crystal	symmetry	functional	result
B2Ir3Sr	#191	MACE-MPA-0 (machine-learned potential)	cell volume 83.20 Å³; number of atoms in the cell 6; volume per atom 13.87 Å³
Sb2SnSrZn	#36	PBEsol	unit cell volume 563.2 Å³; number of formula units Z 4
lithium fluoride	-	PBEsol	cell volume V 64.37 Å³; number of formula units Z 4
O16RbSc3Ta2W2	#12	HSE06	unit-cell volume 766.1 Å³; number of atoms in the cell 48; volume per atom 15.96 Å³
2H-WSe2	P63/mmc	LDA	cell volume V (6 atoms) 117.8 Å³
Ag2Al7Y3	#166	PBEsol	volume of the conventional unit cell (hexagonal axes) 684.4 Å³; number of atoms in the cell 36; volume per atom 19.01 Å³
Co7Cs16Li16O32P	#1	r2SCAN+U	unit cell volume 1189 Å³; number of formula units Z 1; volume per atom 16.51 Å³
Al3Pt2Ru	#123	vdW-DF3-opt1	unit cell volume (Z = 1) 84.35 Å³; volume per atom 14.06 Å³
SnHgSeTe	Pmm2	PBEsol	unit cell volume 109.8 Å³; number of formula units Z 1
GeMnS4	#12	rVV10	volume of the conventional unit cell (12 atoms) 228.2 Å³
Al5OsRe3W	#99	r2SCAN	conventional cell volume (Z = 2) 284.4 Å³
O9Ta2Zn4	#165	r2SCAN+rVV10	unit cell volume 325.5 Å³; number of formula units Z 2
PdZn3	Cmcm	r2SCAN	cell volume V (Z = 4) 223.7 Å³
perovskite-type rubidium niobate	#38	PBE	unit cell volume 146.2 Å³; number of atoms in the cell 10; volume per atom 14.62 Å³
Pb2Sb2O7	Ima2	r2SCAN	unit cell volume 620.8 Å³; number of formula units Z 4; volume per atom 14.11 Å³
LiPt2Sn	#225	PET-MAD-S 1.6 (machine-learned potential)	unit cell volume (16 atoms) 250.0 Å³; volume per atom 15.62 Å³
CuMoZr2	#123	MS-PBEl	unit cell volume 71.86 Å³; number of atoms in the cell 4
CGePbSi	#156	LDA	unit cell volume 74.53 Å³; number of formula units Z 1; volume per atom 18.63 Å³
LuP2Ti2Zr	#107	MACE-MPA-0 (machine-learned potential)	unit cell volume (12 atoms) 206.6 Å³
KBaAu4	P6/mmm	r2SCAN+rVV10	volume of the unit cell 162.3 Å³; number of formula units Z 1; volume per atom 27.05 Å³
double perovskite Ca2CrO6Re	-	r2SCAN+U	unit cell volume (Z = 2) 224.4 Å³
tricesium monoxide	#193	r2SCAN+rVV10	volume of the conventional unit cell (Z = 2) 486.4 Å³; volume per atom 60.80 Å³
B2 RuZr	-	r2SCAN	unit cell volume 34.62 Å³; number of formula units Z 1
SiTaZr	#62	PBE	volume of the unit cell 216.6 Å³; number of atoms in the cell 12
CCl4Pb4	#139	PBEsol	unit cell volume 437.4 Å³; number of formula units Z 2
FeRu2Ta3	#65	r2SCAN	cell volume V 368.4 Å³; number of atoms in the cell 24; volume per atom 15.35 Å³
Tl2PmTbSe4	P2/m	r2SCAN+rVV10	volume of the unit cell (Z = 1) 234.4 Å³
HfNiSi	#62	r2SCAN	unit cell volume 173.0 Å³; number of formula units Z 4
AlCuTi	#74	r2SCAN	unit cell volume 173.5 Å³; number of formula units Z 4
orthorhombic antiperovskite OSiSr3	-	r2SCAN+rVV10	volume of the conventional unit cell 506.4 Å³; number of formula units Z 4
AlMg5Pt6	#71	PBEsol	conventional cell volume (Z = 2) 362.3 Å³; volume per atom 15.10 Å³
AuLa2Ni4Sn3	#115	r2SCAN	unit-cell volume (10 atoms) 199.6 Å³